Formula  Space group  System  Method  Remark  Result
triclinic BaTaV2O8  P1, no. 1  -  r2SCAN+U  -  effective mass of electrons (11° from the normal to the a–c plane) 0.74 mₑ; electron effective mass in a direction tilted 12 degrees from the a axis 1.6 mₑ; electron m* (∥ c) 2.7 mₑ
orthorhombic TaMoIrRh  Pmmm, no. 47  -  DFT-LDA  -  V/N 14.6 Å³/atom
monoclinic ordered In0.5Ga0.5As  Cm, no. 8  -  MACE-MPA-0 (machine-learned potential)  -  wavenumber of the lowest-lying optical phonon at the Brillouin zone centre (negative if imaginary) 45.55 cm-1
hexagonal YNi6As4  P-6m2, no. 187  -  DFT (r2SCAN)  -  interband part of Im ε(ω) at a photon energy of 0.5 eV 90; interband part of Im ε(ω) at a photon energy of 0.75 eV 48; interband part of Im ε(ω) at a photon energy of 1 eV 32; interband part of Im ε(ω) at a photon energy of 1.25 eV 20; interband part of Im ε(ω) at a photon energy of 1.5 eV 15; interband part of Im ε(ω) at a photon energy of 2 eV 14
Sr5Sn2P6  Pbam  -  r2SCAN+rVV10 and r2SCAN  -  mean ε∞ 8.57
CuTi2O5  C2/c  -  Boltzmann equation in r2SCAN+U  without scattering by spins  r2SCAN+U anisotropy ratio (max/min) of the lattice thermal conductivity at 300 K 1.4; r2SCAN+U phonon thermal conductivity at 300 K in the direction of poorest heat conduction 4.77 W/mK; average lattice thermal conductivity at 300 K from the Boltzmann transport equation with r2SCAN+U 5.45 W/mK
hexagonal YSi2  P6/mmm, no. 191  Sn replacing Si, substitution level 1/16  WC  doubtful: it includes the strain energy of another functional's geometry  substitution energy 0.92 eV
orthorhombic Mg2(BO3)F  Pnma, no. 62  Li replacing Mg, on the 4c site with fractional coordinates (0.13, 0.25, 0.57)  r2SCAN with HSE06 band edges  further charges may be stable  ZPL energy for electron capture by the 0 charge state 4.50 eV; reorganization energy for electron capture by the q = 0 defect 1.45 eV; mean phonon energy Eph for capture of an electron by the 0 charge state 93 meV; Huang–Rhys factor S (lower bound, electron capture, q = 0) 15.6; classical CC-diagram barrier to nonradiative electron trapping by a defect of charge 0 1.60 eV; peak photon energy emitted if electron capture by the 0 charge state is radiative 3.04 eV